Calculated properties

Within r²SCAN+rVV10, AsSAt (space group No. 14) is found to have a ⟨V$_{Bader}$⟩(As) of 20.9 Å3, a ⟨V$_{Bader}$⟩(S) of 26.4 Å3 and a ⟨V$_{Bader}$⟩(At) of 43.5 Å3.
Within r²SCAN, Zr2NiPtCu2In2 (space group P-4m2) is found to have a ⟨V$_{Bader}$⟩(Zr) of 13.8 Å3, a ⟨V$_{Bader}$⟩(Ni) of 16.3 Å3, a ⟨V$_{Bader}$⟩(Pt) of 22.9 Å3, a ⟨V$_{Bader}$⟩(Cu) of 14.9 Å3 and a ⟨V$_{Bader}$⟩(In) of 17.8 Å3.
Within r²SCAN, Y$_{2}$NiN$_{2}$ (space group No. 139) is found to have a ⟨V$_{Bader}$⟩(Y) of 13.3 Å3, a ⟨V$_{Bader}$⟩(Ni) of 17.3 Å3 and a ⟨V$_{Bader}$⟩(N) of 13.7 Å3.
K$_{2}$Cu$_{3}$PdF$_{12}$ (space group No. 5) was studied in r²SCAN+U, where its ⟨V$_{Bader}$⟩(K) equals 23.2 Å3, its ⟨V$_{Bader}$⟩(Cu) equals 9.0 Å3, its ⟨V$_{Bader}$⟩(Pd) equals 10.5 Å3 and its ⟨V$_{Bader}$⟩(F) equals 15.0 Å3.
Within r²SCAN, Ti$_{4}$MnFe$_{3}$ (space group No. 123) is found to have a ⟨V$_{Bader}$⟩(Ti) of 9.6 Å3, a ⟨V$_{Bader}$⟩(Mn) of 16.1 Å3 and a ⟨V$_{Bader}$⟩(Fe) of 16.1 Å3.
KNiGa2(PO4)3·2H2O (space group C2/c, monoclinic) was studied in r²SCAN+U, where its ⟨V$_{Bader}$⟩(K) equals 22.2 Å3, its ⟨V$_{Bader}$⟩(Ni) equals 9.2 Å3, its ⟨V$_{Bader}$⟩(Ga) equals 7.7 Å3, its ⟨V$_{Bader}$⟩(H) equals 1.9 Å3, its ⟨V$_{Bader}$⟩(P) equals 2.8 Å3 and its ⟨V$_{Bader}$⟩(O) equals 15.7 Å3.
Within r²SCAN, SrCa$_{2}$ZnF$_{8}$ (space group No. 10) is found to have a ⟨V$_{Bader}$⟩(Sr) of 15.6 Å3, a ⟨V$_{Bader}$⟩(Ca) of 11.5 Å3, a ⟨V$_{Bader}$⟩(Zn) of 9.3 Å3 and a ⟨V$_{Bader}$⟩(F) of 14.1 Å3.
CuTaS$_{3}$ (space group No. 11) was studied in r²SCAN+rVV10, where its ⟨V$_{Bader}$⟩(Cu) equals 12.7 Å3, its ⟨V$_{Bader}$⟩(Ta) equals 12.2 Å3 and its ⟨V$_{Bader}$⟩(S) equals 25.1 Å3.